Formula & Symmetry & Theory & Remark & Result \\
\hline
As2 Cs1 Te7 V1 & C2 & vdW-DF-C09 & another spin order may be lower & net moment per formula unit 1.90 μB \\
Au1 Co1 Zr3 & C2/m & r²SCAN & - & magnetic moment 0.00 μB/formula unit \\
wurtzite BeSe & - & r²SCAN & - & magnetic moment 0.00 μB/formula unit \\
Cu4 Ga1 Zn3 & R$\bar{3}$m & r²SCAN & - & net moment per formula unit 0.00 μB \\
Se3 Ta2 & P2$_{1}$/m & r²SCAN & - & net moment 0.00 μB/formula unit \\
Cd3 O4 Zn1 & Cmmm & r²SCAN & - & net magnetic moment 0.00 μB per formula unit \\
Co1 Fe4 Mn3 & I4/mmm & r²SCAN & the magnetic order is undecided & total magnetic moment per formula unit 5.79 μB \\
Ca2Al3O6 & I-43m & r²SCAN & - & net moment per formula unit 0.00 μB \\
Mg1 Mn1 O2 & C2/m & r2SCAN+rVV10 & - & total magnetic moment 0.00 μB/formula unit \\
Ir1 Mn1 Rh1 Ta1 & Pmmm & r²SCAN & doubtful: it relaxed to a cell whose proportions differ from the given one's by over 8%; another spin order may be lower & magnetic moment 3.83 μB per formula unit \\
Mn1 Ni5 P1 & P4/mmm & PBEsol+SOC & - & net moment 4.21 μB/formula unit \\
F6 Ti1 V1 & Fm$\bar{3}$m & r²SCAN & - & magnetic moment 0.00 μB per formula unit \\